Sr2Ag3AuAl4 (P-4m2) by r2SCAN (remark: metallic, and in good metals electrons carry most of the heat) → B/G 2.59, v<sub>l</sub> 4.05 km/s, transverse elastic wave velocity v<sub>t</sub> 2.05 km/s, mean sound velocity v<sub>m</sub> 2.30 km/s, Debye temperature T<sub>D</sub> 245 K, lower limit of lattice thermal conductivity 0.58 W/(m·K)
Cd1 Cu2 S1 Sn1 Te3 (Cm), Nd-on-Cd substitution, optimal growth conditions for forming the defect by r2SCAN+rVV10 with HSE06 band edges (remark: further charges may be stable) → formation energy E<sub>f</sub> of the defect with charge +1 for a Fermi level at the top of the valence band 1.63 eV, formation energy E<sub>f</sub> of the defect with charge -1 for a Fermi level at the top of the valence band 3.25 eV
Ga1 Ge3 Te4 Y8 (R-3m) by r2SCAN+rVV10 → density of states at the Fermi energy 0.40 per eV per atom
Al5 Sb3 Te3 (Pmm2) by r2SCAN → cell volume per atom 31.1 Å³ per atom
ScHf2Te4 (C2/m) by r2SCAN+rVV10 → theoretical E<sub>gap</sub> with SO coupling 0.00 eV
amorphous TiO2, interstitial Cl, mean over sites by HSE06 (remark: this method missed its lab check; a learned potential made the glass) → E<sub>vert</sub>(0→+1) referenced to the valence band maximum 0.20 eV, 0 → +1 charge transition level below the conduction band bottom, atoms fixed in the relaxed structure of charge state 0 4.04 eV, E<sub>vert</sub>(0→-1) referenced to the valence band maximum 3.12 eV, 0 → -1 charge transition level below the conduction band bottom, atoms fixed in the relaxed structure of charge state 0 1.12 eV
amorphous Ta53Al31Nb16 oxide by r2SCAN (remark: a learned potential made the glass) → ε<sub>s</sub> 14.499
K4 Np3 S8 V1 (R-3m) by r2SCAN+rVV10 → average Bader volume per K atom 20.6 Å3, average Bader volume per Np atom 20.2 Å3, average Bader volume per V atom 12.7 Å3, average Bader volume per S atom 31.0 Å3
Ba2 Cu1 N1 Ru1 (P4/mmm) by r2SCAN+rVV10 → VLT (10 nm film) 38 %, spectral width of the hyperbolic regime 0.27 eV, average interband contribution to Im(ε) in the 800–2500 nm range 15
Pd12Zn3In (P4/mmm) by r2SCAN → interband ε<sub>2</sub> at 3 eV 9.5, interband ε<sub>2</sub> at 5 eV 5.3
La2 O9 Ti3 (P6<sub>3</sub>/m) by HSE06 → theoretical bandgap 5.55 eV
Ni2 Sn2 Y1 (C2/m) by r2SCAN → ρλ product along the least favorable axis 12.4 ×10⁻¹⁶ Ω m²